Simulation summary

* TiTaCo2Ge2 in P4mm, #99: SevenNet-0 (machine-learned potential) (remark: doubtful: it relaxed to a cell whose proportions differ from the given one's by over 8%) lowest zone-center optical phonon frequency (negative if imaginary) 81.29 cm^-1
* Na2CoF4 in Pbam, #55: hybrid DFT (HSE06) maximum absolute site-projected moment within Co spheres 2.64 μB
* Ba4Nb3O10 in I4/mmm, #139: DFT (r2SCAN) ρ_calc 6.54 g/cm³, formation energy with respect to competing phases 0 meV/atom, atomisation energy per atom 6.37 eV per atom, DOS at the Fermi level 0.26 per eV per atom
* Ca12Zn6Ga in Im-3, #204: DFT (r2SCAN) reflectivity for light of wavelength 450 nm 57 %, reflectivity for light of wavelength 550 nm 64 %, reflectivity for light of wavelength 633 nm 71 %, reflectivity for light of wavelength 650 nm 71 %
* N-niobium(V) oxide in C2/m, #12, -1.2% biaxial strain parallel to (001): hybrid DFT (HSE06) CBM effective mass 0.70 m_0; vs lab value: unstrained Nb2O5 (phase not stated): electron mass = 3 m_e (density-of-states)
* Ti3Zn5 in Cmmm, #65: DFT (r2SCAN) ρλ along the worst axis 27.7 ×10⁻¹⁶ Ω m²
* Sc6Au5Sn in Immm: DFT (r2SCAN) lightness (L*) 68, CIE a* 5, CIELAB yellow-blue coordinate b* 1, CIELAB chroma C* 5
* YScMn2Si2 in P4mm, #99: DFT (r2SCAN) fractional change in magnetic moment per fractional change in volume 0.75, modulus of hydrostatic compression 88.6 GPa
* SrRh2GaSn in P4/nmm: DFT (r2SCAN) average Bader volume per Sr atom 18.3 Å³, average Bader volume per Rh atom 23.1 Å³, average Bader volume per Ga atom 16.3 Å³, average Bader volume per Sn atom 22.2 Å³
* La3ZrIr2Rh2 in P4mm, #99: SCAN electronic density of states near the Fermi level (within about 0.2 eV) 0.544 states/eV per atom
* AlGaN2(10-10) with a ReO3 overlayer: r2SCAN with HSE06 band edges (remark: this method failed its lab check) n-SBH 0.66 eV, p-SBH 3.52 eV
* InGa5Se5S in Cm: HSE06+D3 mean layer spacing 8.201 angstrom
* AgCu2SiS4 in I-42m, #121: DFT (r2SCAN) electric field gradient (EFG) Vzz at silver nuclei 5.27 ×10²¹ V/m², ηQ(Ag) 0.00, electric field gradient (EFG) Vzz at copper nuclei -0.37 ×10²¹ V/m², ηQ(Cu) 0.00, magnitude of CQ(Cu) 1.97 MHz, highest nuclear quadrupole resonance frequency of copper 0.987 MHz
* TaNb6Mo2 in C2/m, #12: DFT (r2SCAN) volume per atom 17.4 Å³ per atom
* Ba3CuV4(PO4)8 in P1, #1: r2SCAN+U volume per atom 13.6 Å³ per atom
* CdGa2Cl8 in Pc, #7: hybrid DFT (HSE06) computed direct gap Eg^dir 5.16 eV
* HfV3S3Se5 in P3m1, #156, at the lattice parameters of HfSn3S3Se5: DFT (LDA) electronic density of states near the Fermi level (within about 0.4 eV) 0.843 states/eV per atom, spin polarization P close to the Fermi level 77.12 %, maximum local spin moment 1.435 μB
* C2H16N4O18P2U2 in P-1, #2: r2SCAN+rVV10 shifted to the HSE06 gap direct optical absorption onset E_onset at 1 μm⁻¹ 4.76 eV, computed energy difference ΔE (absorption onset minus band gap) 0.03 eV, direct optical absorption onset E_onset at 10 μm⁻¹ 4.93 eV, coefficient of direct absorption for 589 nm light 0.00 per μm, ideal solar conversion efficiency of a 0.5 micron thick PV cell without phonon-assisted absorption 0.0 %
* Ge7F16 in Cc, #9: hybrid DFT (HSE06) computed direct gap Eg^dir 5.81 eV, computed band gap including spin-orbit coupling 5.78 eV
* Pr9Ga4 in I4/m, #87, (110) surface, top layer Pr, then Ga: DFT (r2SCAN) mean of the two principal surface stresses (tension positive) 0.5 N/m
* Ag8Se in I4/mmm, #139: DFT (r2SCAN) reflectivity for light of wavelength 450 nm 56 %, reflectivity for light of wavelength 550 nm 63 %, reflectivity for light of wavelength 633 nm 61 %, reflectivity for light of wavelength 650 nm 62 %
* FeReF6 in C2/m, #12: r2SCAN+U ⟨q_Bader⟩(Fe) 1.66 e, ⟨q_Bader⟩(Re) 2.58 e, ⟨q_Bader⟩(F) -0.71 e
* AgCu3 in Pmmm, #47: PET-OMAD-S (machine-learned potential) (remark: without LO-TO splitting) maximum zone-center phonon frequency (no LO-TO splitting) 236 cm^-1
* Fe2As in P4/nmm: DFT (LDA) shear modulus of a randomly oriented polycrystal 54.9 GPa, E_iso 151 GPa, ν (polycrystalline) 0.372, c11 268 GPa, c12 130 GPa, c13 155 GPa
* SrCa2In2N4 in I41/acd, no spin: DFT (r2SCAN) volume per atom 16.4 Å³ per atom
* Na2Li2CoTeO6 in C2, #5: r2SCAN+U shifted to the HSE06 gap refractive index n (λ → ∞) 1.79, high-frequency relative permittivity 3.20, n(589 nm) 1.82, long-wavelength refractive-index anisotropy 0.058, birefringence at 589 nm 0.065, Abbe number 40
* Rb2BO2(OH) in Pnma, #62: hybrid DFT (HSE06) computed Eg 4.91 eV
* ScPdCuSn in F-43m, #216: DFT (r2SCAN) σ_abs/V for a small spherical nanoparticle in water at λ = 400–700 nm 17 μm²/μm³, σ_abs/V for a small spherical nanoparticle in water at λ = 700–1350 nm 4.1 μm²/μm³
* VPtS2Se2 in Pm, #6, at the lattice parameters of TaPtS2Se2: PBEsol+DMFT largest long-lived d-shell local moment in the paramagnetic state 1.037 μB, max. instantaneous d moment 1.972 μB, mass enhancement factor 2.344
* Fm-3m Co(100) on top of Fm-3m HfN(100): r2SCAN+rVV10 ideal work of separation 3.01 J m-2, smallest cross-interface atomic separation 2.13 angstrom, work function of the film minus that of the substrate 2.18 eV
* Nb8C3N5 in Amm2, #38, Cl-on-C substitution (Cl_C) (site 2 of 3), substitution level 1/6: r2SCAN+D3(BJ)-ATM substitution energy 0.62 eV
* LaYHgZn in F-43m: mBEEF volume per atom 26.4 Å³ per atom